First-principles data

Task: estimate the r²SCAN result for K2LiCoH6 (space group P-3m1).
Answer: unit cell volume (10 atoms) 126.7 Å³

Q: What does PBE+D3(BJ) give for MoW3Se8 (space group Pmm2)?
A: The unit cell volume is 237.9 Å³ and the number of formula units Z is 1.

Task: estimate the r2SCAN+rVV10 result for GaCdSbS (space group Pmn2_1).
Answer: unit cell volume (8 atoms) 213.1 Å³ and volume per atom 26.64 Å³

Task: estimate the SevenNet-0 (machine-learned potential) result for Al2Ga4PSb5 (space group R3).
Answer: unit cell volume (hexagonal axes, Z = 3) 1028 Å³ and volume per atom 28.55 Å³

Task: estimate the PET-OMat-S (machine-learned potential) result for Al7P3Sb3As (space group P1).
Answer: unit cell volume 347.2 Å³, number of atoms in the cell 14 and volume per atom 24.80 Å³

Q: What does PW91 give for SnHfScKO6 (space group Pm)?
A: The unit cell volume is 141.2 Å³ and the number of atoms in the cell is 10.

Q: What does OFR2 give for Ni4PtPd2Mn (space group P4/mmm)?
A: The unit cell volume (8 atoms) is 100.2 Å³.

Task: estimate the SevenNet-0 (machine-learned potential) result for W3Ta2Zr (space group P4/mmm).
Answer: unit cell volume (6 atoms) 106.2 Å³

Q: What does GGA-PBE give for Bi4Ti3O12 (space group C2/m)?
A: The unit cell volume is 510.6 Å³ and the number of formula units Z is 2.

Task: estimate the optB88-vdW result for HfPSe (space group Immm).
Answer: unit cell volume 229.8 Å³ and number of formula units Z 4

Q: What does GGA-PBE give for Ta2N (ditantalum nitride) (space group P-3m1)?
A: The unit cell volume (Z = 1) is 40.74 Å³.

Task: estimate the r²SCAN result for BaSr2Ga (space group P4mm).
Answer: unit cell volume 177.1 Å³ and number of atoms in the cell 4

Task: estimate the PET-OMat-S (machine-learned potential) result for Ni3PtSiGe (space group P-6m2).
Answer: unit cell volume (6 atoms) 76.26 Å³

Q: What does HSE give for Cs2SO4 (space group Pnma)?
A: The unit cell volume (Z = 4) is 585.2 Å³ and the volume per atom is 20.90 Å³.

Task: estimate the r2SCAN+rVV10 result for Cs6SbTe5O11F7 (space group P-1).
Answer: unit cell volume (Z = 2) 1287 Å³

Q: What does GGA-PBEsol give for In2NaBr3 (space group Immm)?
A: The unit cell volume is 379.1 Å³, the number of atoms in the cell is 12 and the volume per atom is 31.59 Å³.

Q: What does GGA-PBE give for Fe3Er2Ge5 (space group Ibam)?
A: The unit cell volume (40 atoms) is 642.8 Å³.

Task: estimate the r2SCANh result for YAsTe (space group Pnma).
Answer: unit cell volume (12 atoms) 304.4 Å³

Q: What does HSE give for InP (indium phosphide) (space group P4_2/mnm)?
A: The unit cell volume is 216.6 Å³ and the number of atoms in the cell is 8.

Q: What does SevenNet-0 (machine-learned potential) give for 2H-indium arsenide?
A: The unit cell volume (Z = 2) is 118.5 Å³ and the volume per atom is 29.63 Å³.

Task: estimate the WC result for rock-salt gallium nitride (space group Fm-3m).
Answer: unit cell volume (8 atoms) 76.66 Å³

Task: estimate the PET-OMat-S (machine-learned potential) result for TaVO5 (space group Pm).
Answer: unit cell volume 90.94 Å³ and number of atoms in the cell 7

Task: estimate the HSE result for NbAcO4 (space group Pnma).
Answer: unit cell volume 351.6 Å³, number of formula units Z 4 and volume per atom 14.65 Å³

Q: What does HSE give for In4ScLuS8 (space group C2/m)?
A: The unit cell volume (Z = 2) is 671.7 Å³.

Q: What does HSE give for MgSc5Mn3Ni3 (space group Imm2) (remark: doubtful)?
A: The unit cell volume (24 atoms) is 430.5 Å³ and the volume per atom is 17.94 Å³.

Task: estimate the r2SCAN+rVV10 result for Cu2CaBa2Si2 (space group P-3m1).
Answer: unit cell volume (7 atoms) 193.9 Å³

Q: What does r²SCAN give for Cr2CN (space group P6_3/mmc)?
A: The unit cell volume (8 atoms) is 70.80 Å³.

Q: What does r²SCAN give for CrHf3N5 (space group P-1)?
A: The unit cell volume is 219.4 Å³ and the number of formula units Z is 2.

Q: What does vdW-DF-C09 give for Zn2SSe (space group P3m1)?
A: The unit cell volume is 83.12 Å³ and the number of formula units Z is 1.

Task: estimate the r²SCAN result for NaIn3F6 (space group Fm-3m).
Answer: unit cell volume (40 atoms) 646.0 Å³

Task: estimate the GGA-PBEsol result for NbSnGe2 (space group P-4m2).
Answer: unit cell volume (4 atoms) 107.6 Å³ and volume per atom 26.90 Å³

Q: What does SevenNet-l3i5 (machine-learned potential) give for Al4GaCo5 (space group P4/mmm)?
A: The unit cell volume is 117.0 Å³ and the number of formula units Z is 1.